In₄Au₄Ba₃ (Immm) was studied in r2SCAN meta-GGA, where its Ba 5p orbital occupancy per atom equals 6.0, its occupied Ba 5p band centre relative to EF equals -14.04 eV, its Au 5d orbital occupancy per atom equals 9.7, its occupied Au 5d band centre relative to EF equals -4.78 eV, its In 5s orbital occupancy per atom equals 1.4 and its occupied In 5s band centre relative to EF equals -5.38 eV. Fe₂ZrSc (P4/mmm) was studied in r2SCAN meta-GGA, where its mean Sc Bader volume equals 11.8 Å^3, its mean Zr Bader volume equals 14.9 Å^3 and its mean Fe Bader volume equals 20.8 Å^3. V₄GeC₂ (R3̄m) was studied in r2SCAN meta-GGA, where its σ_abs/V for a small spherical nanoparticle in water at λ = 400–700 nm equals 12 μm²/μm³ and its σ_abs/V for a small spherical nanoparticle in water at λ = 700–1350 nm equals 3.7 μm²/μm³. CrPTeS₃ (C2/m) was studied in r²SCAN+rVV10, where its vibrational free energy F_vib at T = 50 K equals 45 meV atom⁻¹, its vibrational free energy F_vib at T = 100 K equals 42 meV atom⁻¹, its vibrational free energy F_vib at T = 200 K equals 26 meV atom⁻¹, its vibrational free energy F_vib at T = 298 K equals 1 meV atom⁻¹, its vibrational free energy F_vib at T = 600 K equals -115 meV atom⁻¹ and its vibrational free energy F_vib at T = 1000 K equals -327 meV atom⁻¹. Sr3EuZr4O12 (Pm) was studied in r2SCAN meta-GGA, where its density of states effective mass for electrons equals 0.70 mₑ, its NC (300 K) equals 1.5e+19 per cm³, its CB1–CB2 separation within the CBM spin channel equals 0.01 eV, its separation between the spin-up and spin-down conduction band minima equals 0.04 eV, its density-of-states mass md* for holes equals 37 mₑ and its valence-band effective DOS at 300 K equals 5.7e+21 per cm³. Al₃CuPd₂Y₃ (P6̄2m) was studied in r2SCAN meta-GGA, where its shear modulus equals 43.9 GPa, its E-modulus equals 115 GPa, its Poisson's ratio equals 0.30, its ρ_calc equals 5.91 g/cm^3, its bulk modulus of elasticity equals 97.5 GPa and its A^U equals 0.25. Within r²SCAN+rVV10, 1T'-MoTe₂(001) deposited on hexagonal CdS(101̄0) is found to have a shortest interatomic distance across the interface of 3.43 Å and an interface dipole of -0.49 eV. CrSrAsO₆ (P312) (300 K) was studied in r²SCAN+U, where its phonon thermal conductivity along the a axis equals 5.4 W/(m K), its b-axis lattice thermal conductivity equals 5.4 W/(m K) and its lattice thermal conductivity along [001] equals 3.3 W/(m K).